Simulation summary

Cu2InSn (space group Amm2); DFT-r2SCAN; Cu 3d partial density of states at the Fermi level per eV per Cu atom 0.079; In 5s partial density of states at the Fermi level per eV per In atom 0.10; In 5p partial density of states at the Fermi level per eV per In atom 0.28; Sn 5s partial density of states at the Fermi level per eV per Sn atom 0.079; Sn 5p partial density of states at the Fermi level per eV per Sn atom 0.39